{"compound": "Ag6RuCl12", "space_group": "R-3", "system": "99Ru Mössbauer spectrum", "method": "r2SCAN+rVV10", "Ru Mössbauer isomer shift with respect to ruthenium metal [mm/s]": -0.39, "Mössbauer quadrupole coupling of ruthenium [mm/s]": 0.23, "EFG V_zz (Ru) [×10²¹ V/m²]": 2.93, "Ru-site field-gradient asymmetry parameter": 0.00}
{"compound": "La2Ru", "space_group": "C2/m", "system": "99Ru Mössbauer spectrum", "method": "r2SCAN+rVV10", "Ru Mössbauer isomer shift with respect to ruthenium metal [mm/s]": 0.16, "Mössbauer quadrupole coupling of ruthenium [mm/s]": -0.77, "EFG V_zz (Ru) [×10²¹ V/m²]": -9.95, "Ru-site field-gradient asymmetry parameter": 0.58}
{"compound": "Sc3Ru3GeP2", "space_group": "P-62m", "system": "99Ru Mössbauer spectrum", "method": "r²SCAN", "Ru Mössbauer isomer shift with respect to ruthenium metal [mm/s]": -0.40, "Mössbauer quadrupole coupling of ruthenium [mm/s]": 0.30, "EFG V_zz (Ru) [×10²¹ V/m²]": 3.83, "Ru-site field-gradient asymmetry parameter": 0.51}
{"compound": "Y2Ru3Ga", "space_group": "P63/mmc", "system": "99Ru Mössbauer spectrum", "method": "r²SCAN", "Ru Mössbauer isomer shift with respect to ruthenium metal [mm/s]": -0.03, "Mössbauer quadrupole coupling of ruthenium [mm/s]": -0.46, "EFG V_zz (Ru) [×10²¹ V/m²]": -6.00, "Ru-site field-gradient asymmetry parameter": 0.70}
{"compound": "Y3Ru2", "space_group": "I4/mmm", "system": "99Ru Mössbauer spectrum", "method": "r2SCAN+rVV10", "Ru Mössbauer isomer shift with respect to ruthenium metal [mm/s]": -0.11, "Mössbauer quadrupole coupling of ruthenium [mm/s]": 0.20, "EFG V_zz (Ru) [×10²¹ V/m²]": 2.61, "Ru-site field-gradient asymmetry parameter": 0.00}
{"compound": "hexagonal HfRuP", "system": "99Ru Mössbauer spectrum", "method": "r²SCAN", "Ru Mössbauer isomer shift with respect to ruthenium metal [mm/s]": -0.40, "Mössbauer quadrupole coupling of ruthenium [mm/s]": -0.35, "EFG V_zz (Ru) [×10²¹ V/m²]": -4.58, "Ru-site field-gradient asymmetry parameter": 0.60}